DFT results

According to r2SCAN, tetragonal NbO(PO$_{4}$) has a calculated least direct gap of 4.03 eV.

According to PBEsol, W$_{3}$Te$_{4}$ (P6$_{3}$/m) has a volume of 23 Å³/atom.

According to r2SCAN, TiNbNi (Fddd) has a quadrupole coupling size (Nb) of 89.5 MHz, a highest NQR line (Nb) of 14.4 MHz, a field gradient Vzz (Ni) of 3.57 ×10²¹ V/m², a field gradient's asymmetry (Ni) of 0.63, a quadrupole coupling size (Ni) of 14.0 MHz and a highest NQR line (Ni) of 7.43 MHz.

According to r2SCAN, ordered Zr$_{2}$Sn$_{0.5}$Ge$_{0.5}$C (P$\bar{6}$m2) has a colour CIELAB (L*) of 76, a colour CIELAB (a*) of 0.00, a colour CIELAB (b*) of 0.00 and a colour CIELAB (C*) of 0.00.

At the r²SCAN+rVV10 level, AgC2N3 (P3121) shows a mean electron effective mass of 0.62 m_e.

According to r²SCAN shifted to the HSE06 gap, RbLiV2O6 (C2/c) has a refractive index at 589 nm (at 15° from c) of 1.84, a refractive index at 589 nm (along b) of 1.91 and a refractive index at 589 nm (at 35° from a) of 1.96.

According to PBEsol, Hf$_{5}$Au$_{3}$ (P4/mmm) has a volume of 20 Å³/atom.

According to r²SCAN-L, HfB (Cmcm) has a volume of 13 Å³/atom.